* PbZrF6 (Cmcm): PBE magnetic moment 0.00 μB per formula unit
* MgAl3TiN5 (R3m): HSE06 total magnetization per formula unit 0.00 μB
* Bi2MnSnS6 (C2/m): r2SCAN+rVV10 magnetic moment per formula unit 0.00 μB
* GdRhSi (Pnma): r²SCAN (remark: other calculations of this phase find no net moment) magnetic moment 7.24 μB/formula unit
* C18H14CuN8 (P-1): r2SCAN+rVV10 total magnetic moment 1.00 μB/formula unit
* Ni7SnP2 (I4/mmm): r²SCAN total magnetization per formula unit 0.26 μB
* Fe2Co3Ni3 (P4mm): PBE (remark: another spin order may be lower) total magnetization per formula unit 11.84 μB
* CuInSeS (I212121): r2SCAN+rVV10 net moment per formula unit 0.00 μB
* Tb32CuPo31 (Pm-3m): r2SCAN+rVV10 (remark: 4f moments left out) total spin moment 0.00 μB/formula unit
* Ti6FeCo (Amm2): r²SCAN magnetic moment per formula unit 0.00 μB
* BiGaCl6 (Cm): rev-vdW-DF2 magnetic moment 0.00 μB/formula unit
* PtPdCoNi (Imma): LDA (VWN) (remark: another spin order may be lower) magnetic moment 3.45 μB per formula unit